First-principles data

crystal; symmetry; theory; remark; result
chalcopyrite CuBSe2; -; DFT-r2SCAN; -; "high-frequency dielectric constant 8.85; ionic dielectric constant ε_ion 1.06; n 2.97; linear birefringence 0.025; below-gap reflectance 0.247; clamped-ion polarisability 11.7 Å³ per formula unit"
BaSiAs2; I-42d, #122; r²SCAN and r²SCAN+rVV10; -; "high-frequency dielectric constant 9.99; ionic dielectric constant ε_ion 5.78; n 3.16; linear birefringence 0.327; below-gap reflectance 0.270; clamped-ion polarisability 19.1 Å³ per formula unit"
GaMg2AgTe4; I-42m, #121; DFT-HSE06; -; "high-frequency dielectric constant 6.44; n 2.54; linear birefringence 0.040; below-gap reflectance 0.189; clamped-ion polarisability 39.1 Å³ per formula unit"
Sr2CaAsN; P4/mmm; DFT-HSE06; -; "high-frequency dielectric constant 7.61; n 2.76; linear birefringence 0.166; below-gap reflectance 0.219; clamped-ion polarisability 20.0 Å³ per formula unit"
ZnAg2I4; Pmn2_1, #31; r²SCAN and r²SCAN+rVV10; -; "high-frequency dielectric constant 4.50; ionic dielectric constant ε_ion 1.71; n 2.12; linear birefringence 0.051; below-gap reflectance 0.129; clamped-ion polarisability 31.3 Å³ per formula unit"
GaBi3O6; Cmc2_1, #36; DFT-HSE06; -; "high-frequency dielectric constant 5.27; n 2.30; linear birefringence 0.073; below-gap reflectance 0.155; clamped-ion polarisability 21.6 Å³ per formula unit"
Dy2B4O9; P-1, #2; DFT-r2SCAN; -; "high-frequency dielectric constant 3.40; ionic dielectric constant ε_ion 7.65; n 1.85; linear birefringence 0.038; below-gap reflectance 0.088; clamped-ion polarisability 14.6 Å³ per formula unit"
ZnFeRhO4; Imma; DFT-HSE06; -; "high-frequency dielectric constant 5.23; n 2.29; linear birefringence 0.108; below-gap reflectance 0.153; clamped-ion polarisability 10.6 Å³ per formula unit"
AlZnPSe; R3m, #160; HSEsol; -; "high-frequency dielectric constant 6.72; frequency of the lowest Γ-point optical mode 81 cm-1; highest zone-centre vibrational frequency including the LO shift 484 cm-1"
RbB5O6(OH)4·2H2O; Aea2, #41; r²SCAN and r²SCAN+rVV10; -; "high-frequency dielectric constant 2.14; ionic dielectric constant ε_ion 2.00; n 1.46; linear birefringence 0.058; below-gap reflectance 0.036; clamped-ion polarisability 18.3 Å³ per formula unit"
Ca2P2O7·2H2O; P-1, #2; DFT-HSE06; -; "high-frequency dielectric constant 2.43; n 1.56; linear birefringence 0.027; below-gap reflectance 0.048; clamped-ion polarisability 14.4 Å³ per formula unit"
SnCaF6; Fm-3m, #225; DFT-r2SCAN; has imaginary modes; "high-frequency dielectric constant 1.84; ionic dielectric constant ε_ion 2.61; n 1.36; linear birefringence 0.000; below-gap reflectance 0.023; clamped-ion polarisability 7.79 Å³ per formula unit"
AlLi2BTe4; I-4, #82; B3LYP; -; "high-frequency dielectric constant 5.97; frequency of the lowest Γ-point optical mode 62 cm-1; highest zone-centre vibrational frequency including the LO shift 496 cm-1"
tetragonal MgBa2Si2O7; -; DFT-r2SCAN; -; "high-frequency dielectric constant 2.82; ionic dielectric constant ε_ion 5.01; n 1.68; linear birefringence 0.030; below-gap reflectance 0.064; clamped-ion polarisability 16.5 Å³ per formula unit"
SrFeSnP3O12; R-3, #148; r²SCAN+U and HSE06; -; "high-frequency dielectric constant 2.87; ionic dielectric constant ε_ion 7.45; n 1.70; linear birefringence 0.023; below-gap reflectance 0.067; clamped-ion polarisability 21.7 Å³ per formula unit"
AlCaSiH; P3m1, #156; DFT-r2SCAN; -; "high-frequency dielectric constant 12.1; ionic dielectric constant ε_ion 8.69; n 3.48; linear birefringence 0.283; below-gap reflectance 0.306; clamped-ion polarisability 13.1 Å³ per formula unit"
AgAsF7; Pnma, #62; DFT-HSE06; -; "high-frequency dielectric constant 2.46; n 1.57; linear birefringence 0.381; below-gap reflectance 0.049; clamped-ion polarisability 10.3 Å³ per formula unit"
ZnNa2P2O7; P4_2/mnm, #136; DFT-r2SCAN; has imaginary modes; "high-frequency dielectric constant 2.40; n 1.55; linear birefringence 0.072; below-gap reflectance 0.047; clamped-ion polarisability 11.6 Å³ per formula unit; highest polar longitudinal optical phonon frequency 1235 cm-1"
HfCa2O4; Pbca, #61; DFT-HSE06; -; "high-frequency dielectric constant 3.52; n 1.88; linear birefringence 0.014; below-gap reflectance 0.093; clamped-ion polarisability 10.5 Å³ per formula unit"
PtCu2Er2Ba3O10; C2/m, #12; r²SCAN and HSE06; -; "high-frequency dielectric constant 4.35; ionic dielectric constant ε_ion 10.2; n 2.09; linear birefringence 0.159; below-gap reflectance 0.124; clamped-ion polarisability 32.1 Å³ per formula unit"
VLaO3; P2_1/c, #14; DFT-HSE06; -; "high-frequency dielectric constant 5.09; n 2.26; linear birefringence 0.104; below-gap reflectance 0.149; clamped-ion polarisability 8.36 Å³ per formula unit"
LiMn(SO4)(OH); P21/c; DFT-HSE06; -; "high-frequency dielectric constant 2.58; n 1.61; linear birefringence 0.015; below-gap reflectance 0.054; clamped-ion polarisability 7.86 Å³ per formula unit"
Zr2Sr3O7; I4/mmm, #139; DFT-r2SCAN; has imaginary modes; "high-frequency dielectric constant 3.99; n 2.00; linear birefringence 0.014; below-gap reflectance 0.111; clamped-ion polarisability 21.4 Å³ per formula unit; highest polar longitudinal optical phonon frequency 745 cm-1"
FeLaTeO6; P-31c, #163; DFT-HSE06; -; "high-frequency dielectric constant 3.82; n 1.95; linear birefringence 0.127; below-gap reflectance 0.104; clamped-ion polarisability 14.2 Å³ per formula unit"